Computed values

When NbW2Ir3 [P4/mmm] is calculated with PET-OMat-S (machine-learned potential), the unit cell volume is 93.05 Å³ and the number of formula units Z is 1.
We ran r2SCAN meta-GGA on tetragonal RbScRu2O6 [I-42m, #121] and found that its unit cell volume (20 atoms) is 234.1 Å³ and its volume per atom is 11.70 Å³.
We ran SevenNet-0 (machine-learned potential) on corundum-type dititanium trioxide and found that its unit cell volume (hexagonal axes, 30 atoms) is 316.8 Å³ and its volume per atom is 10.56 Å³.
When tetragonal SmTi2Ir2 [I4/mmm, #139] is calculated with r2SCAN meta-GGA, the unit cell volume (10 atoms) is 194.3 Å³ and the volume per atom is 19.43 Å³.
When hexagonal TiMoSe4 [P-6m2, #187] is calculated with r2SCAN+rVV10, the unit cell volume is 128.5 Å³ and the number of atoms in the cell is 6.
When hexagonal HfAl2 [P6/mmm, #191] is calculated with DFT (PBEsol), the unit cell volume is 51.79 Å³ and the number of atoms in the cell is 3.
We ran r2SCAN meta-GGA on La2YScO6 [P21/c] and found that its unit cell volume is 286.8 Å³ and its number of formula units Z is 2.
When orthorhombic Fr2KTl3Cl6 [Amm2, #38] is calculated with PET-MAD-S 1.6 (machine-learned potential), the unit cell volume (Z = 2) is 899.4 Å³.
We ran DFT (PBEsol) on B2 AlNi and found that its unit cell volume (2 atoms) is 23.44 Å³.
When monoclinic MgRuZn3 [P2/m, #10] is calculated with r2SCAN meta-GGA, the unit cell volume is 290.4 Å³, the number of formula units Z is 4 and the volume per atom is 14.52 Å³.
We ran DFT-LDA on monoclinic Ca2CoBiO6 [C2/m, #12] and found that its unit cell volume (Z = 2) is 234.8 Å³.
We ran MS2 on stage-1 rubidium graphite and found that its unit cell volume (Z = 8) is 963.4 Å³.
When NaCrSe2 [R-3m] is calculated with PW91, the unit cell volume (hexagonal axes) is 252.5 Å³ and the number of formula units Z is 3.
We ran DFT (PBE) on tetragonal MnFeNi6 [P4/mmm, #123] and found that its unit cell volume (8 atoms) is 90.11 Å³.
When antifluorite Mg2Sn [Fm-3m] is calculated with SCAN, the unit cell volume is 308.8 Å³ and the number of atoms in the cell is 12.
We ran r2SCAN meta-GGA on tetragonal Ru2Ni3Ag [P4/mmm, #123] and found that its unit cell volume is 75.65 Å³ and its number of formula units Z is 1.
We ran DFT (PBEsol) on orthorhombic ZnSnO3 (zinc tin trioxide) [Pnma, #62] and found that its unit cell volume (Z = 4) is 220.6 Å³.
We ran WC on Ag2CuIn [F-43m] and found that its unit cell volume is 268.0 Å³ and its number of atoms in the cell is 16.
When SrNiIrSn2 [P4/nmm] is calculated with r2SCAN meta-GGA, the unit cell volume (10 atoms) is 217.3 Å³.
When orthorhombic PtSi [Pnma] is calculated with B3LYP, the unit cell volume (8 atoms) is 126.5 Å³.
When monoclinic RuPd3P5 [Cc, #9] is calculated with r2SCAN+rVV10, the unit cell volume (144 atoms) is 2241 Å³.
When orthorhombic B2H6 (diboron hexahydride) [Cmce, #64] is calculated with r2SCAN+D4, the unit cell volume (Z = 4) is 306.6 Å³.
We ran DFT (PBEsol) on CaCl2-type platinic oxide and found that its unit cell volume is 63.92 Å³ and its number of formula units Z is 2.
When rhombohedral Cu2Ga [R3m, #160] is calculated with r2SCAN meta-GGA, the unit cell volume (hexagonal axes, Z = 51) is 1940 Å³ and the volume per atom is 12.68 Å³.
We ran r2SCAN meta-GGA on tetragonal Lu3O4At [P4/mmm, #123] and found that its unit cell volume is 140.2 Å³, its number of formula units Z is 1 and its volume per atom is 17.53 Å³.
When rhombohedral Mg2Cu3Si [R-3m, #166] is calculated with MACE-MPA-0 (machine-learned potential), the unit cell volume (hexagonal axes, Z = 3) is 260.2 Å³ and the volume per atom is 14.45 Å³.
When orthorhombic RbReO4 (rubidium perrhenate) [Pnma, #62] is calculated with r2SCAN+rVV10, the unit cell volume (Z = 4) is 432.7 Å³.
When rhombohedral Ac2AgPO2 [R3m, #160] is calculated with r2SCAN meta-GGA, the unit cell volume (hexagonal axes) is 378.0 Å³ and the number of atoms in the cell is 18.
We ran r2SCAN meta-GGA on monoclinic Cu2CdSnS2Se2 [C2, #5] and found that its unit cell volume is 364.9 Å³ and its number of formula units Z is 2.
When tetragonal Cu4Al3GaGe4 [I4mm, #107] is calculated with r2SCAN meta-GGA, the unit cell volume is 373.9 Å³, the number of formula units Z is 2 and the volume per atom is 15.58 Å³.
We ran PET-OMat-S (machine-learned potential) on tetragonal Zr2VIn [P4/mmm, #123] and found that its unit cell volume is 81.99 Å³ and its number of formula units Z is 1.
When tetragonal KAgC2 [P4_2/mmc, #131] is calculated with PET-OMAD-S (machine-learned potential), the unit cell volume (8 atoms) is 196.8 Å³.